Simulation summary

[r2SCAN] monoclinic CaLaAlHfO6 (space group P21): E_f = -3.62 eV per atom
[r²SCANh] TaCu3Po4 (space group P-43m): E_f = -0.15 eV per atom